Calculated properties

We ran PBE on Dy2FeSi2 in C2/m and found that its unit-cell volume is 377.2 Å³, its number of atoms in the cell is 20 and its volume per atom is 18.86 Å³.
When cubic perovskite calcium titanium oxide is calculated with PBEsol+U, the cell volume (5 atoms) is 58.17 Å³ and the volume per atom is 11.63 Å³.
When Cu<sub>2</sub>BiO<sub>4</sub> in I4<sub>1</sub>/a is calculated with PBEsol, the unit cell volume is 321.6 Å³ and the number of atoms in the cell is 28.
We ran r²SCAN on Hf<sub>2</sub>PdAs<sub>4</sub> in P-4m2 and found that its volume of the conventional unit cell is 130.1 Å³, its number of atoms in the cell is 7 and its volume per atom is 18.59 Å³.
When Cu<sub>2</sub>CdSnTe<sub>4</sub> in Aem2 is calculated with r²SCAN, the unit cell volume is 973.7 Å³ and the number of formula units Z is 4.
We ran HSE06 on Rb<sub>3</sub>K<sub>2</sub>LiP<sub>2</sub> in R-3m and found that its volume of the conventional unit cell (hexagonal axes) is 778.3 Å³ and its number of formula units Z is 3.
We ran PET-OMat-S (machine-learned potential) on Mg<sub>2</sub>SnZn<sub>3</sub>S<sub>3</sub>Se<sub>3</sub> in P31m and found that its cell volume is 297.5 Å³ and its number of formula units Z is 1.
We ran PBEsol on Ba<sub>2</sub>HfSe<sub>4</sub> in I4/mmm and found that its unit cell volume is 421.4 Å³, its number of formula units Z is 2 and its volume per atom is 30.10 Å³.
We ran HSE12 on Ir<sub>3</sub>WO<sub>8</sub> in Immm and found that its volume of the unit cell (24 atoms) is 258.0 Å³ and its volume per atom is 10.75 Å³.
When SnZr<sub>2</sub>WS<sub>8</sub> in P3m1 is calculated with LDA, the volume of the conventional unit cell is 238.8 Å³ and the number of atoms in the cell is 12.
We ran PBEsol on Mn<sub>4</sub>AgC<sub>2</sub>As in P-6m2 and found that its conventional cell volume (8 atoms) is 89.83 Å³.
When NaBa<sub>24</sub>N<sub>8</sub>F<sub>23</sub> in Cm is calculated with r2SCANh, the volume of the unit cell (112 atoms) is 2598 Å³.
We ran r²SCAN on Sc<sub>7</sub>Mo<sub>12</sub>TcO<sub>48</sub> in P1 and found that its unit-cell volume is 1226 Å³ and its number of formula units Z is 1.
We ran r²SCAN on CdZnF<sub>4</sub> in I4<sub>1</sub>/a and found that its cell volume V is 296.6 Å³ and its number of atoms in the cell is 24.
We ran PBE on Cs<sub>2</sub>Cd<sub>3</sub>N<sub>2</sub>Se in P6/mmm and found that its unit cell volume (Z = 1) is 300.1 Å³ and its volume per atom is 37.51 Å³.
We ran PBE on Ni<sub>6</sub>BSi<sub>2</sub> in P-62m and found that its unit cell volume is 93.02 Å³ and its number of formula units Z is 1.
We ran PBEsol on TiWCoCu in Pmmm and found that its cell volume (Z = 1) is 51.81 Å³.
When Mg<sub>8</sub>Rh<sub>4</sub>BeB<sub>23</sub> in Pm is calculated with r²SCAN, the unit cell volume (36 atoms) is 339.5 Å³.
We ran PBEsol on VAl<sub>5</sub> in P6<sub>3</sub>22 and found that its unit cell volume is 180.5 Å³ and its number of atoms in the cell is 12.
We ran r2SCAN+rVV10 on TlAl2As3 in Cmc21 and found that its conventional cell volume is 595.4 Å³ and its number of formula units Z is 4.
When V<sub>5</sub>Pt in Cmmm is calculated with r²SCAN, the unit cell volume is 161.4 Å³ and the number of atoms in the cell is 12.
We ran PBEsol on Rb<sub>2</sub>KCuSe<sub>2</sub> in R3m and found that its unit cell volume (hexagonal axes, 18 atoms) is 617.8 Å³.
When Na2CaGe in Fm-3m is calculated with PBEsol, the unit-cell volume (16 atoms) is 379.3 Å³.
When Na<sub>2</sub>ZnSiTe<sub>4</sub> in I-4 is calculated with HSEsol, the cell volume V is 511.8 Å³ and the number of atoms in the cell is 16.